Calculations on MgZn3Si4O12 in C2 with SevenNet-0 (machine-learned potential) yield a volume of the conventional unit cell (40 atoms) of 576.7 Å³ and a volume per atom of 14.42 Å³.
Calculations on fluorite-type FeSi₂ with r2SCAN yield a volume of the conventional unit cell of 152.6 Å³ and a number of atoms in the cell of 12.
With PBEsol, we obtain for LaAuZnSb₂ in P3m1, No. 156 a volume of the conventional unit cell (5 atoms) of 134.2 Å³ and a volume per atom of 26.83 Å³.
With r2SCAN, we obtain for ZrIr6Ga5 in Cmmm a volume of the conventional unit cell of 348.7 Å³ and a number of formula units Z of 2.
With vdW-DF2, we obtain for BeZnTe₂ in Pmn2₁, No. 31 a volume of the conventional unit cell (8 atoms) of 223.3 Å³.
Calculations on GeAs₂Te₄ in P6₃mc, No. 186 with rev-vdW-DF2 yield a volume of the conventional unit cell (14 atoms) of 391.4 Å³.
Calculations on ordered RuNiSn₀.₅Ge₀.₅Si in Pm, No. 6 with SevenNet-l3i5 (machine-learned potential) (remark: doubtful: it relaxed to a cell whose proportions differ from the given one's by over 8%) yield a volume of the conventional unit cell of 116.8 Å³, a number of atoms in the cell of 8 and a volume per atom of 14.60 Å³.
With r²SCAN+U, we obtain for FeSnF₅ in I4, No. 79 a volume of the conventional unit cell of 218.4 Å³, a number of formula units Z of 2 and a volume per atom of 15.60 Å³.
Calculations on ZrNb₂Al₄ in I4/mmm, No. 139 with r2SCAN yield a volume of the conventional unit cell of 245.8 Å³ and a number of formula units Z of 2.
Calculations on Sc₄PdGa₂Al in R3̄m, No. 166 with r2SCAN yield a volume of the conventional unit cell (hexagonal axes) of 449.0 Å³ and a number of formula units Z of 3.
Calculations on Ba₄As in Pm3̄m, No. 221 with LAK yield a volume of the conventional unit cell of 291.3 Å³ and a number of formula units Z of 1.
Calculations on Lu₄GeAsSe₂ in P2/m, No. 10 with r2SCAN yield a volume of the conventional unit cell (Z = 1) of 184.1 Å³.